Sc₂Ni₂Si (Immm)
functional: vdW-DF2
average DOS within approximately ±0.2 eV of the Fermi level: 0.861 states/eV per atom

Pd₃Se₂ (R32)
functional: DFT (PBEsol)
average DOS within approximately ±0.2 eV of the Fermi level: 0.352 states/eV per atom
G_Hill: 35.09 GPa
isotropic Young's modulus in the Voigt–Reuss–Hill (VRH) scheme: 95.02 GPa
elastic stiffness coefficient c11: 167.0 GPa
elastic stiffness coefficient c12: 108.8 GPa
elastic stiffness coefficient c13: 66.68 GPa

MnTlAl2 (I4/mmm)
functional: LAK
remark: not the ground state
average DOS within approximately ±0.2 eV of the Fermi level: 0.454 states/eV per atom
mean Fermi speed: 8.183 10⁵ m/s
spin polarization ratio near the Fermi energy: -22.39 %
maximum atom-resolved spin moment: 3.808 μ_B

BaYSb (I4/mmm), on the lattice of BaYBi
functional: GAM
average DOS within approximately ±0.2 eV of the Fermi level: 1.381 states/eV per atom

Au3Sb2 (Pbam)
functional: MVS
remark: doubtful
average DOS within approximately ±0.2 eV of the Fermi level: 0.333 states/eV per atom

Ta3Sn (Pm-3n), -3.6% biaxial strain in the (001) plane
functional: DFT (r2SCAN)
average DOS within approximately ±0.2 eV of the Fermi level: 0.878 states/eV per atom
total energy per atom referenced to zero strain: 55.99 meV/atom
average in-plane stress (σ_xx + σ_yy)/2 (tensile > 0): -15.04 GPa

Nb3Ru (Immm)
functional: DFT (PBEsol)
average DOS within approximately ±0.2 eV of the Fermi level: 0.608 states/eV per atom
mean Fermi speed: 5.221 10⁵ m/s
orientationally averaged unscreened plasma frequency: 6.021 eV
directionally averaged resistivity–mean free path product: 9.239 10⁻¹⁶ Ω m²
structural energy difference relative to the P4/mmm form: 20.05 meV/atom

Y₂AuCu (Fm3̄m)
functional: DFT (r2SCAN)
average DOS within approximately ±0.2 eV of the Fermi level: 0.527 states/eV per atom
mean Fermi speed: 4.942 10⁵ m/s
G_Hill: 35.12 GPa
isotropic Young's modulus in the Voigt–Reuss–Hill (VRH) scheme: 92.76 GPa
elastic stiffness coefficient c11: 131.3 GPa
elastic stiffness coefficient c12: 63.67 GPa

Y₄FeZn₃ (P4/mmm)
functional: hybrid DFT (HSE06)
remark: doubtful: the cell isn't fully relaxed
average DOS within approximately ±0.2 eV of the Fermi level: 0.594 states/eV per atom
spin polarization ratio near the Fermi energy: -4.23 %
maximum atom-resolved spin moment: 2.858 μ_B

PtPd₂Te₃Se₃ (R3), two-dimensional (2D) nanosheet, number of layers: 2
functional: r²SCAN+D3(BJ)
remark: doubtful
average DOS within approximately ±0.2 eV of the Fermi level: 0.226 states/eV per atom

Ti₂GeC (R3̄m)
functional: vdW-DF3-opt1
average DOS within approximately ±0.2 eV of the Fermi level: 0.532 states/eV per atom
mean Fermi speed: 3.762 10⁵ m/s

ZrTiAs₂ (P6₃mc)
functional: WC
average DOS within approximately ±0.2 eV of the Fermi level: 0.403 states/eV per atom

Fr₂CuCl₅ (P4/mmm)
functional: v2-sregTM
average DOS within approximately ±0.2 eV of the Fermi level: 0.440 states/eV per atom
spin polarization ratio near the Fermi energy: 66.80 %
maximum atom-resolved spin moment: 0.348 μ_B

Ta₄Cr (R3̄m)
functional: vdW-DF3-opt1
average DOS within approximately ±0.2 eV of the Fermi level: 1.145 states/eV per atom

ZrPd₂Cd (Fm3̄m), in the ZrPd₂In lattice
functional: TM
average DOS within approximately ±0.2 eV of the Fermi level: 0.662 states/eV per atom
mean Fermi speed: 4.867 10⁵ m/s

V2AlC MAX phase (P63/mmc), -1.5% biaxial strain in the (10-10) plane
functional: DFT (LDA)
average DOS within approximately ±0.2 eV of the Fermi level: 0.550 states/eV per atom

MgY₃Ir₂RhZn₂ (Amm2), (0 1 0)-oriented surface, 6.2 Å slab
functional: hybrid DFT (HSE06)
average DOS within approximately ±0.2 eV of the Fermi level: 0.469 states/eV per atom

CoNiTe₂O₂ (P4mm), (001) biaxial strain, ε = -2.4%
functional: TASK
average DOS within approximately ±0.2 eV of the Fermi level: 0.599 states/eV per atom
spin polarization ratio near the Fermi energy: 6.49 %
maximum atom-resolved spin moment: 2.255 μ_B

Al (Fm-3m), +3.38% shear strain between [001] and [110]
functional: DFT (LDA)
average DOS within approximately ±0.2 eV of the Fermi level: 0.371 states/eV per atom
mean Fermi speed: 14.95 10⁵ m/s
total energy per atom referenced to zero strain: 2.860 meV/atom
shear stress τ: 1.897 GPa

Ta2Nb2AsSb3 (Pmm2)
functional: MGGAC
average DOS within approximately ±0.2 eV of the Fermi level: 0.207 states/eV per atom

platinum monoboride (I4/mmm)
functional: rev-vdW-DF2
average DOS within approximately ±0.2 eV of the Fermi level: 0.096 states/eV per atom

Ta₂NbRu₂Cu (P4mm), (1 1 0)-oriented surface, 8.5 Å slab
functional: hybrid DFT (HSE06)
average DOS within approximately ±0.2 eV of the Fermi level: 0.456 states/eV per atom

GaIn₃As₄ (P2/m), under an applied pressure of 3 GPa
functional: hybrid DFT (HSE06)
average DOS within approximately ±0.2 eV of the Fermi level: 0.269 states/eV per atom

CoNiGeSi₃ (R3m)
functional: r²SCAN-L
average DOS within approximately ±0.2 eV of the Fermi level: 0.205 states/eV per atom